First-principles data

Task: estimate the PBEsol result for MgZr2Ir3 (P4/mmm).
Answer: volume of the unit cell (6 atoms) 100.1 Å³ and volume per atom 16.69 Å³

Task: estimate the HSE06 result for Y5TaWO12 (C2).
Answer: unit-cell volume (38 atoms) 504.3 Å³

Q: What does PET-OMat-S (machine-learned potential) give for BaMn2Sb2 (Fmmm)?
A: The cell volume V (20 atoms) is 538.5 Å³.

Q: What does r²SCAN give for CaVO2F3 (Cc)?
A: The conventional cell volume (Z = 4) is 386.1 Å³.

Task: estimate the r²SCAN result for Na2LiCu3C6 (R32).
Answer: unit cell volume (hexagonal axes, Z = 3) 659.0 Å³ and volume per atom 18.30 Å³

Task: estimate the BEEF-vdW result for Pd3Au2In2 (C2/m).
Answer: unit cell volume (14 atoms) 253.7 Å³ and volume per atom 18.12 Å³

Task: estimate the PET-OMat-S (machine-learned potential) result for CrPd4Au (Pmmm).
Answer: volume of the conventional unit cell 93.00 Å³ and number of formula units Z 1

Q: What does PET-OMat-S (machine-learned potential) give for Ag2YInI6 (R3)?
A: The conventional cell volume (hexagonal axes) is 1161 Å³ and the number of atoms in the cell is 30.

Q: What does SCAN give for KBaSb (F-43m)?
A: The volume of the conventional unit cell is 557.0 Å³ and the number of formula units Z is 4.

Q: What does r²SCAN give for TiCr6Mn2 (C2/m)?
A: The unit-cell volume is 242.8 Å³ and the number of atoms in the cell is 18.

Task: estimate the SevenNet-l3i5 (machine-learned potential) result for CoSi (Fm-3m).
Answer: cell volume V 104.7 Å³ and number of formula units Z 4

Task: estimate the r²SCAN result for Pd3Zn4 (I4/mmm).
Answer: unit cell volume 194.7 Å³ and number of formula units Z 2

Q: What does PBEsol+U give for ZnCd3STe3 (R3m)?
A: The cell volume (hexagonal axes) is 720.9 Å³ and the number of formula units Z is 3.

Q: What does r²SCAN+U give for alpha-Na2Ti3Cl8?
A: The volume of the unit cell (hexagonal axes) is 956.3 Å³ and the number of atoms in the cell is 39.

Q: What does PBEsol give for Ga7P2As4Sb (R3m)?
A: The cell volume V (hexagonal axes) is 953.9 Å³ and the number of atoms in the cell is 42.

Task: estimate the r²SCAN result for YCuS2 (Pnma).
Answer: unit cell volume (Z = 4) 331.5 Å³